La₂Zn₄Al₃Si [P4̄m2], neutral V_Al center (5-fold site), 40-atom supercell, referenced to the pure elements by r2SCAN (remark: doubtful) => defect formation enthalpy ΔH_f 1.44 eV
film of Ir(100) on FeRh(100) by r2SCAN+rVV10 => ideal work of separation (W_sep) 5.10 J/m^2, shortest nearest-neighbour distance across the interface 2.42 Å, contact potential across the interface 2.13 eV
Bi₄Ta₂O₁₁ [P1̄] by r2SCAN => modulus of rigidity 48 GPa, modulus of elasticity in tension 122 GPa
La₆BiSe₃S₂ [C2/m] by r2SCAN+rVV10 => absorption cross section per unit volume of a small sphere in water from 400 to 700 nm 20 μm²/μm³, absorption cross section per unit volume of a small sphere in water from 700 to 1350 nm 23 μm²/μm³
Fe5Ga3 [Cmmm] by r2SCAN => enthalpy of formation -0.09 eV per atom
Sb₄SiTe₇ [P3̄m1] by r2SCAN+rVV10 => energy above the convex hull 62 meV per atom, E_coh 2.86 eV per atom, density ρ 6.23 g/cm³, formation enthalpy with spin-orbit coupling -0.058 eV per atom
AgPS₃ [C2/m] by r2SCAN => stiffness coefficient c46 2.4 GPa
Th₃Au₄ [R3̄] by r2SCAN => partial DOS of Th 6d states at E_F per eV and Th atom 1.27, partial DOS of Th 5f states at E_F per eV and Th atom 0.31, partial DOS of Au 5d states at E_F per eV and Au atom 0.094
Sm2Co(SO4)2(TeO3)2 [P-1] by r2SCAN+U => max. phonon frequency 1223 cm⁻¹, zone-center wavenumber ν_LO of the highest longitudinal mode 1222 cm⁻¹, average phonon frequency ⟨ω⟩ 422 cm⁻¹, T_D derived from the average phonon frequency 809 K, maximum phonon gap width Δω_max 204 cm⁻¹, zero-point vibrational energy (ZPVE) 78.4 meV per atom
(001)-oriented CoGa₂F₉ surface [C2/m], outermost layer half a plane of F, subsurface Ga, from the bulk band edges by r2SCAN+U => surface ionization potential (IP) 10.94 eV
Rh₂Te [Pnma] by r2SCAN => D(E_F) with spin-orbit interaction 0.26 per eV per atom
V₂RhPtH [P4/mmm] by r2SCAN => ε_2^inter(3 eV) 21, ε_2^inter(5 eV) 7.4
Zr₂MnB₄ [Immm] by HSE06 (remark: doubtful) => G_H 129.3 GPa, polycrystalline Young's modulus (Hill) 311.8 GPa, max. Γ phonon freq. (computed cell) 830.1 cm⁻¹, enthalpy of mixing ΔH_mix from the Immm end members Zr₃B₄ and Mn₃B₄ 159.4 meV per atom, ν_H 0.206, polycrystalline longitudinal sound velocity 7.746 km/s
(001)-oriented DyRu₂SiC surface [Cmcm], outermost layer DySi, subsurface Ru by r2SCAN => WF 3.27 eV
Cs2Au [R3m] by r2SCAN+rVV10 (remark: the magnetic order is undecided) => site magnetic moment (max.) 0.03 μ_B, magnetisation μ_0M 0.03 T, abs((N_↑ − N_↓)/(N_↑ + N_↓)) at E_F 9 %
Mn2OF2 [P1] by r2SCAN+U => calculated E_g (direct) 1.77 eV
Y3ZnN [Pm-3m] by r2SCAN => DOS at the Fermi level 0.47 per eV per atom
RuO₄ [C2/c] by r2SCAN+rVV10 => mean atomic volume 14.4 Å³ per atom
K₄CuIn₅Se₁₀ [Cc] by r2SCAN => B_0 19 GPa
Pt₄AuNi₅ [P4/mmm] by HSEsol => calculated bandgap 0.00 eV
Ti₂IrRh₃Sn₂ [C222] by PET-MAD-S 1.6 (machine-learned potential) => mean atomic volume 15.6 Å³ per atom
Ba₂CuGa [P2₁/m] by r2SCAN => d_NN(Cu–Ga) 2.43 Å, d_NN(Ba–Cu) 3.24 Å
MgTiCoNi [F4̄3m] by r2SCAN + SOC => orbital contribution to the Co magnetic moment with spins oriented along the c axis 0.043 μ_B, orbital contribution to the Ni magnetic moment with spins oriented along the c axis 0.020 μ_B, μ_orb of Co (spins ∥ a) 0.044 μ_B, μ_orb of Ni (spins ∥ a) 0.009 μ_B
MgZnSe₂ [Pmn2₁] by r2SCAN+rVV10 => max. phonon frequency 338 cm⁻¹, zone-center wavenumber ν_LO of the highest longitudinal mode 338 cm⁻¹, average phonon frequency ⟨ω⟩ 173 cm⁻¹, T_D derived from the average phonon frequency 333 K, maximum phonon gap width Δω_max 55 cm⁻¹, zero-point vibrational energy (ZPVE) 32.3 meV per atom